Hf3Sc5In (Imm2) was studied in DFT (LDA) (remark: doubtful: it includes the strain energy of another functional's geometry), where its energy of mixing from Sc8In and Hf8In in the I4/mmm structure equals 37.50 meV/atom.